Simulation summary

DFT-r2SCAN run on Al2(HPO3)3·4H2O [P2_1] finished: volume of the conventional unit cell = 566.7 Å³, number of formula units Z = 2
DFT-PBEsol run on Zn2AsBr [P3m1] finished: volume of the conventional unit cell = 99.89 Å³, number of atoms in the cell = 4, volume per atom = 24.97 Å³
SevenNet-0 (machine-learned potential) run on CeCo2P2 [I4/mmm] finished: volume of the conventional unit cell (Z = 2) = 143.8 Å³
DFT-r2SCAN run on Ag2AuSn4 [C2/m] finished: volume of the conventional unit cell (Z = 2) = 338.4 Å³, volume per atom = 24.17 Å³
PET-MAD-S 1.6 (machine-learned potential) run on MgV2O6 [C2/m] (remark: doubtful: the cells may differ in a second way, such as a distortion that only some of them made, so their differences needn't come from the stated change) finished: volume of the conventional unit cell = 238.4 Å³, number of formula units Z = 2, volume per atom = 13.24 Å³
MACE-MPA-0 (machine-learned potential) run on RbNa2TeH [P4/mmm] finished: volume of the conventional unit cell = 131.2 Å³, number of formula units Z = 1, volume per atom = 26.25 Å³
r2SCAN+rVV10 run on IrGa2Al6 [P-62m] finished: volume of the conventional unit cell (Z = 1) = 146.9 Å³
DFT-r2SCAN run on Na4MgCr3O12 [Cc] finished: volume of the conventional unit cell = 1043 Å³, number of formula units Z = 4, volume per atom = 13.04 Å³
r2SCAN+rVV10 run on NiAu2Zn [P4mm] finished: volume of the conventional unit cell = 57.71 Å³, number of formula units Z = 1
MACE-MPA-0 (machine-learned potential) run on NaCrSe2 [R-3m] finished: volume of the conventional unit cell (hexagonal axes, 12 atoms) = 255.2 Å³
DFT-PBEsol run on Ca2Pd4AgSb3 [P-4m2] finished: volume of the conventional unit cell (10 atoms) = 213.1 Å³
r2SCAN+U run on ilmenite-type MnSnO3 [R-3] finished: volume of the conventional unit cell (hexagonal axes, 30 atoms) = 363.3 Å³
DFT-r2SCAN run on Co4Al13 [C2/m] finished: volume of the conventional unit cell = 473.6 Å³, number of atoms in the cell = 34
DFT-r2SCAN run on Sc2TiN [Immm] finished: volume of the conventional unit cell = 135.9 Å³, number of formula units Z = 2
DFT-PBEsol run on Sr2HfTiO6 [P4/mmm] finished: volume of the conventional unit cell (10 atoms) = 127.8 Å³, volume per atom = 12.78 Å³
HISS run on Ti3Pt4Si4 [Immm] finished: volume of the conventional unit cell = 326.7 Å³, number of atoms in the cell = 22